{"formula": "ZrMoMn₂Ru₄", "sg": "R3̄m, rhombohedral", "xc": "DFT-PBEsol", "unit cell volume (hexagonal axes, Z = 3) [Å³]": 346.3}
{"formula": "alpha-V₂O₅", "sg": "Pmmn, orthorhombic", "xc": "MACE-MPA-0+D3(BJ) (machine-learned potential)", "unit cell volume [Å³]": 183.2, "number of atoms in the cell": 14, "volume per atom [Å³]": 13.08}
{"formula": "Fe₄PdPtB₄", "sg": "P4/m, tetragonal", "xc": "rMS-RPBEl", "cell volume V (Z = 1) [Å³]": 96.99, "volume per atom [Å³]": 9.699}
{"formula": "Ga₂AlP₂As", "sg": "P3m1, trigonal", "xc": "optB88-vdW", "volume of the conventional unit cell (6 atoms) [Å³]": 133.5, "volume per atom [Å³]": 22.24}
{"formula": "L10 CoPt", "sg": "P4/mmm, tetragonal", "xc": "MEAM (force field)", "cell volume V (Z = 1) [Å³]": 27.00}
{"formula": "TiMn₂C", "sg": "P4/nmm, tetragonal", "xc": "DFT-r2SCAN", "unit cell volume (Z = 2) [Å³]": 96.64}
{"formula": "Hg₂Zn₄S₃Se₃", "sg": "P3m1, trigonal", "xc": "DFT (LDA)", "unit cell volume [Å³]": 263.4, "number of formula units Z": 1}
{"formula": "Sr₃LaAs₃", "sg": "P2₁3, cubic", "xc": "r²SCAN+rVV10", "unit cell volume [Å³]": 822.6, "number of atoms in the cell": 28, "volume per atom [Å³]": 29.38}
{"formula": "Y₄CuZn", "sg": "P4/mmm, tetragonal", "xc": "DFT-PBEsol", "unit cell volume (6 atoms) [Å³]": 147.0}
{"formula": "Ta5TiC3", "sg": "P3m1", "xc": "r²SCAN+D3(BJ)-ATM", "unit cell volume [Å³]": 122.3, "number of formula units Z": 1}
{"formula": "Hf₂ZrTiO₈", "sg": "Cm, monoclinic", "xc": "DFT-PBE", "conventional cell volume (24 atoms) [Å³]": 257.0}
{"formula": "Ba₆SnO₂", "sg": "C2/m, monoclinic", "xc": "r²SCAN+rVV10", "unit cell volume (Z = 2) [Å³]": 737.1, "volume per atom [Å³]": 40.95}
{"formula": "BaSr3O8", "sg": "Pmm2", "xc": "DFT-PBEsol", "unit-cell volume [Å³]": 216.2, "number of formula units Z": 1}
{"formula": "Ti₃VS₆", "sg": "P3̄1c, trigonal", "xc": "DFT-r2SCAN", "volume of the conventional unit cell (Z = 2) [Å³]": 354.6, "volume per atom [Å³]": 17.73}
{"formula": "LiCuHgSiS4", "sg": "I-4", "xc": "mBEEF", "cell volume [Å³]": 319.0, "number of atoms in the cell": 16, "volume per atom [Å³]": 19.94}
{"formula": "Ti₂FeIr", "sg": "Fm3̄m, cubic", "xc": "DFT-r2SCAN", "cell volume V (Z = 4) [Å³]": 227.7, "volume per atom [Å³]": 14.23}